Computed values

Formula, Symmetry, Case, Functional, Remark, Result
PtNiW2, #47, -, GGA-PBEsol, -, bulk resistivity at room temperature 18 micro-ohm cm
glassy Ni41Cu24Al23P12, -, -, r²SCAN, a learned potential made the glass; this method failed its lab check, total thermal conductivity at 100 K 2.17 W m⁻¹ K⁻¹; total thermal conductivity at 150 K 3.10 W m⁻¹ K⁻¹; total thermal conductivity at 200 K 3.97 W m⁻¹ K⁻¹; total thermal conductivity at 250 K 4.83 W m⁻¹ K⁻¹; total thermal conductivity at 400 K 7.36 W m⁻¹ K⁻¹; total thermal conductivity at 500 K 9.01 W m⁻¹ K⁻¹
WTi, #38, -, r²SCAN, -, vibrational free energy at 50 K 32 meV/atom; vibrational free energy at 100 K 29 meV/atom; vibrational free energy at 200 K 12 meV/atom; vibrational free energy at 298 K -16 meV/atom; vibrational free energy at 600 K -144 meV/atom; vibrational free energy at 1000 K -374 meV/atom
Al5Co6Cr, #65, -, r²SCAN, -, mean Bader atomic volume of chromium 10.1 Å3; mean Bader atomic volume of cobalt 16.9 Å3; mean Bader atomic volume of aluminum 5.1 Å3
Ir2Zr2Mg, #127, -, r²SCAN, -, CIELAB lightness 74; CIELAB a* 0.00; colour coordinate b* -4; C*_ab 4
Y2K5Si4O13F, #11, -, HSE, -, calculated band gap 6.2 eV
LaHI2, -, "neutral lanthanum vacancy in a sheet, 64-atom cell", r2SCAN+D3(BJ)-ATM, -, electron affinity χ 5.4 eV
RhAlF6, #148, -, GGA-PBEsol, -, V/N 11 Å³ per atom
Sn3GaLa4, #25, -, r²SCAN, -, per-atom electron population of the occupied Ga(4p) states 2.2; occupied Ga 4p band center relative to the Fermi level -1.61 eV; per-atom electron population of the occupied Sn(5s) states 1.3; occupied Sn 5s band center relative to the Fermi level -7.35 eV; per-atom electron population of the occupied Sn(5p) states 2.8; occupied Sn 5p band center relative to the Fermi level -2.10 eV
GaSb(110) (F-43m)/Au2O3(010) (Fdd2) heterostructure, -, -, r2SCAN+rVV10 with HSE06 band edges, -, valence band offset E_v(GaSb) − E_v(Au2O3) 1.13 eV; conduction band offset E_c(GaSb) − E_c(Au2O3) -0.756 eV
Pd(001) on LaScO3(100) (orthorhombic perovskite structure), -, -, r2SCAN+rVV10 with HSE06 band edges, -, n-SBH 2.93 eV
RuTi2Si, #157, -, r²SCAN, the magnetic order is undecided, total magnetic moment per atom 0.0 μ_B/atom
glassy Co67Ta18Si15, -, -, r²SCAN, a learned potential made the glass; some cells are partly ordered; this method failed its lab check, lattice component of the thermal conductivity at 300 K 0.64 W m⁻¹ K⁻¹
NiGaRhO4, P4122, -, r2SCAN+U, -, per-atom electron population of the occupied Ni(3d) states 8.2; occupied Ni 3d band centre relative to the VBM -3.41 eV; per-atom electron population of the occupied Ga(4s) states 0.5; occupied Ga 4s band centre relative to the VBM -7.31 eV; per-atom electron population of the occupied Ga(4p) states 0.7; occupied Ga 4p band centre relative to the VBM -5.47 eV
Li2HPO3·H2O, #14, "oxygen vacancy, site 4e at 0.11 0.51 0.9, in equilibrium with the phases into which the crystal would decompose", r2SCAN+rVV10 with HSE06 band edges, further charges may be stable, "E_f(q = +2, E_F = E_VBM) -3.27 eV; E_f(q = +1, E_F = E_VBM) -0.53 eV; E_f(q = 0, E_F = E_VBM) 2.02 eV; E_f(q = -1, E_F = E_VBM) 8.51 eV; E_f(q = -2, E_F = E_VBM) 13.54 eV"
ScTcC2, P63/mmc, -, r²SCAN, -, total magnetic moment per atom 0.0 μ_B/atom
Cd4SSeTe2, #160, -, r²SCAN, -, lowest ω_opt(Γ) (< 0 if imaginary) 23.85 cm-1
K2Na3B3, P-1, -, r²SCAN, -, ΔE_f 0.0 eV atom⁻¹
BaB2O4, R3c, holes, r2SCAN with spin–orbit coupling, "The holes are so heavy that they may hop rather than move in bands, which the calculation assumes", Seebeck coefficient S at T = 300 K and doping concentration 1e+18 cm⁻³ 726 μV K⁻¹; Seebeck coefficient S at T = 300 K and doping concentration 1e+19 cm⁻³ 527 μV K⁻¹; Seebeck coefficient S at T = 300 K and doping concentration 1e+20 cm⁻³ 329 μV K⁻¹; Seebeck coefficient S at T = 300 K and doping concentration 1e+21 cm⁻³ 131 μV K⁻¹
K3AcBi2S6, C2/m, at 300 K, r2SCAN+rVV10, -, lattice contribution to the thermal conductivity along a within one grain of size 100 nm 1.3 W m⁻¹ K⁻¹; b-axis lattice thermal conductivity of a single 100 nm grain 1.2 W m⁻¹ K⁻¹; intragrain lattice thermal conductivity along c for a grain size of 100 nm 0.73 W m⁻¹ K⁻¹
rocksalt strontium sulfide, #225, at 300 K, r2SCAN+rVV10, -, third-order force as a percentage of the second-order force for classical thermal displacements 16; percent 4-phonon contribution to τ⁻¹ of heat-carrying phonons 10; Wigner coherence term as a percentage of total κ_L 0.00
MgCs3Br5, #140, -, r2SCAN with spin–orbit coupling, -, valence-band spin splitting 0.00 meV; valence-band spin-splitting constant 0.00 eV Å; conduction-band spin splitting 0.00 meV; conduction-band spin-splitting coefficient α 0.00 eV Å
MnGe2O6, #136, -, r2SCAN+U, -, G-modulus 144 GPa; elastic modulus (E) 363 GPa; Poisson's ratio ν 0.26; D_calc 5.87 g/cc; hydrostatic bulk modulus 247 GPa; universal elastic anisotropy index 1.3
Gd2BaSi3O10, #11, -, r²SCAN, -, energy above the ground-state hull 4 meV/atom; E_coh 6.67 eV atom⁻¹; D_calc 5.20 g/cc